First-principles data

1. PdIBr (space group P21/c): r2SCAN+rVV10 nearest neighbours (Pd–Br) 2.49 Å, nearest neighbours (Pd–I) 2.60 Å
2. Cs2KPuCl6 (space group P21/c): r2SCAN+rVV10 nearest neighbours (Pu–Cl) 2.71 Å, nearest neighbours (K–Cl) 3.01 Å, nearest neighbours (Cs–Cl) 3.46 Å
3. Hf4Al3 (space group P6/mmm): r²SCAN nearest neighbours (Hf–Hf) 2.60 Å, nearest neighbours (Al–Al) 2.67 Å
4. C12H13IN2O4 (space group P21): r2SCAN+rVV10 nearest neighbours (H–O) 0.98 Å, nearest neighbours (H–N) 1.01 Å, nearest neighbours (C–H) 1.08 Å, nearest neighbours (C–O) 1.26 Å, nearest neighbours (C–N) 1.33 Å, nearest neighbours (C–C) 1.36 Å
5. CaAlF5 (space group P21/c): r²SCAN nearest neighbours (Al–F) 1.75 Å, nearest neighbours (Ca–F) 2.20 Å
6. La6PtAu5 (space group Immm): r²SCAN nearest neighbours (La–Pt) 3.16 Å, nearest neighbours (La–Au) 3.17 Å
7. Rb2SrV3F12 (space group C2/m): r2SCAN+U nearest neighbours (V–F) 1.91 Å, nearest neighbours (Sr–F) 2.38 Å, nearest neighbours (Rb–F) 2.85 Å
8. CaPd6Pt6 (space group Immm): r²SCAN nearest neighbours (Pt–Pt) 2.64 Å, nearest neighbours (Pd–Pt) 2.65 Å, nearest neighbours (Pd–Pd) 2.73 Å, nearest neighbours (Ca–Pd) 3.12 Å
9. Na2BaNb2O7 (space group Imm2): r²SCAN nearest neighbours (Nb–O) 1.85 Å, nearest neighbours (Na–O) 2.22 Å, nearest neighbours (Ba–O) 2.78 Å
10. Mg2NiRhP2 (space group Ibam): r²SCAN nearest neighbours (Ni–P) 2.32 Å, nearest neighbours (Rh–P) 2.44 Å, nearest neighbours (Mg–P) 2.59 Å
11. NiSe2O5 (space group Pbcn): r2SCAN+U nearest neighbours (Se–O) 1.67 Å, nearest neighbours (Ni–O) 2.06 Å
12. AgInP2Se6 (space group P-31c): r2SCAN+rVV10 nearest neighbours (P–Se) 2.19 Å, nearest neighbours (In–Se) 2.78 Å, nearest neighbours (Ag–Se) 2.86 Å
13. Rb2PH (space group Pnma): r2SCAN+rVV10 nearest neighbours (P–H) 1.44 Å, nearest neighbours (Rb–H) 2.93 Å
14. Ce3GaBr3 (space group Pm-3m): r2SCAN+rVV10 nearest neighbours (Ce–Br) 3.02 Å, nearest neighbours (Ce–Ga) 3.02 Å
15. BaSrZn2Si2 (space group P-3m1): r²SCAN nearest neighbours (Zn–Si) 2.49 Å, nearest neighbours (Sr–Zn) 3.35 Å, nearest neighbours (Ba–Si) 3.50 Å
16. PtRh2Te2 (space group Ibam): r²SCAN nearest neighbours (Rh–Te) 2.52 Å, nearest neighbours (Pt–Pt) 2.65 Å